First-principles data

Crystal & Symmetry & System & Functional & Result \\
\hline
CoZr₂P (101̄) surface & P2₁/m & - & RPBE & RPBE adsorption energy of H -0.76 eV; RPBE adsorption energy of Cl -2.00 eV; ΔE_H* − ΔE_Cl* (RPBE) 1.24 eV \\
SmLiSi (001) surface & P4/nmm & slab: large & RPBE & RPBE adsorption energy of H 0.22 eV; DFT-RPBE CO adsorption energy -0.67 eV; energy of adsorption of H minus that of CO using the Hammer–Hansen–Nørskov revised PBE (RPBE) functional 0.89 eV \\
Ag₃Pt (111) surface & Pm3̄m & - & RPBE & RPBE adsorption energy of H -0.25 eV \\